First-principles data

Within DFT (r2SCAN), Y6PdSe5 (space group C2/m, monoclinic) is found to have a cell volume (Z = 2) of 580.6 Å³.
Within DFT-PBEsol, Ti8MoWRh6 (space group I4/mmm) is found to have a cell volume of 469.2 Å³, a number of formula units Z of 2 and a volume per atom of 14.66 Å³.
CCl2F3I (space group Cmce, orthorhombic) was studied in SevenNet-l3i5+D3(BJ) (machine-learned potential) (remark: doubtful: it relaxed to a cell whose proportions differ from the given one's by over 8%), where its cell volume equals 1164 Å³ and its number of formula units Z equals 8.
Within r2SCAN+U, MnGa2F6 (space group C2/c) is found to have a cell volume (Z = 4) of 537.5 Å³.
InGaTe2 (space group P-6m2, hexagonal) was studied in DFT (r2SCAN), where its cell volume equals 277.1 Å³ and its number of formula units Z equals 2.
Within PBE+D3(BJ), tungsten triselenide (WSe3) (space group Pm-3m, cubic) is found to have a cell volume (4 atoms) of 118.2 Å³.
ordered In0.5Ga0.5N (space group P3m1, trigonal) was studied in DFT-PBEsol, where its cell volume (4 atoms) equals 53.43 Å³.
Within r2SCAN+rVV10, Cs3PrHo2S6 (space group C2/m) is found to have a cell volume of 702.7 Å³ and a number of atoms in the cell of 24.
Within DFT (r2SCAN), Sr2ZnIn7 (space group P-4m2, tetragonal) is found to have a cell volume (10 atoms) of 277.4 Å³.
Within r2SCAN+D3(BJ), P (space group R-3m) is found to have a cell volume (hexagonal axes, 24 atoms) of 612.6 Å³.
Within r2SCANh, CuInZrS3 (space group Cmcm, orthorhombic) is found to have a cell volume of 508.6 Å³ and a number of formula units Z of 4.
AuGaSeTe (space group P4mm, tetragonal) was studied in DFT (r2SCAN), where its cell volume equals 108.4 Å³ and its number of formula units Z equals 1.
Cs2Cd3GeAs4 (space group C222, orthorhombic) was studied in r2SCAN+rVV10, where its cell volume (20 atoms) equals 573.8 Å³.
SiNH (space group Pca21, orthorhombic) was studied in r2SCAN+rVV10, where its cell volume equals 132.7 Å³ and its number of atoms in the cell equals 12.
Within DFT (r2SCAN), YSb2Te (space group Cmcm) is found to have a cell volume (16 atoms) of 480.3 Å³.
Within DFT-PBE, TaNbN2 (space group C2/m, monoclinic) is found to have a cell volume of 173.9 Å³ and a number of formula units Z of 4.
Within r2SCAN+D4, As2Te2S (space group R-3m, rhombohedral) is found to have a cell volume (hexagonal axes, 15 atoms) of 386.7 Å³ and a volume per atom of 25.78 Å³.
Within vdW-DF2, LaZrBi (space group P4/nmm) is found to have a cell volume of 191.9 Å³ and a number of atoms in the cell of 6.
Cs2SrCdBr6 (space group P-3m1, trigonal) was studied in r2SCAN+rVV10, where its cell volume (Z = 1) equals 369.9 Å³ and its volume per atom equals 36.99 Å³.
La5Ag4Sn (space group P4/mmm) was studied in PET-OMAD-S (machine-learned potential) (remark: doubtful: it relaxed to a cell whose proportions differ from the given one's by over 8%), where its cell volume equals 269.0 Å³ and its number of atoms in the cell equals 10.
Within r2SCAN+U, Zn16W7MoO32 (space group C2) is found to have a cell volume (112 atoms) of 1496 Å³ and a volume per atom of 13.36 Å³.
Nb3FeRh2 (space group P4/mmm, tetragonal) was studied in PET-OMat-S (machine-learned potential), where its cell volume (Z = 1) equals 92.75 Å³ and its volume per atom equals 15.46 Å³.
Ti2SnO6 (space group P-31m) was studied in DFT (r2SCAN), where its cell volume equals 96.75 Å³, its number of atoms in the cell equals 9 and its volume per atom equals 10.75 Å³.
HgZnSeTe (space group R3m, rhombohedral) was studied in DFT-PBEsol, where its cell volume (hexagonal axes, 12 atoms) equals 340.2 Å³.
Within DFT (r2SCAN), Y3TaN4 (space group Cmmm, orthorhombic) is found to have a cell volume (Z = 2) of 211.7 Å³ and a volume per atom of 13.23 Å³.
Within DFT (r2SCAN), Ti2PdSiGe (space group Pmc21) is found to have a cell volume of 152.1 Å³ and a number of formula units Z of 2.
ZrNbAs2 (space group P63mc, hexagonal) was studied in DFT-PBEsol, where its cell volume (8 atoms) equals 150.0 Å³.
Sr3PdAl3Ge2 (space group P-62m) was studied in r2SCAN+SOC, where its cell volume equals 207.5 Å³ and its number of formula units Z equals 1.
Within DFT-PBE, LiPdAlSi (space group F-43m, cubic) is found to have a cell volume (Z = 4) of 223.2 Å³.
NbW2RuC4 (space group Cmm2) was studied in DFT (r2SCAN), where its cell volume (16 atoms) equals 167.4 Å³ and its volume per atom equals 10.46 Å³.
LaCo2Ge2 (space group I4/mmm, tetragonal) was studied in DFT (r2SCAN), where its cell volume (Z = 2) equals 170.0 Å³.
Within DFT-PBE, CrPtAu (space group P4mm, tetragonal) is found to have a cell volume of 93.66 Å³, a number of atoms in the cell of 6 and a volume per atom of 15.61 Å³.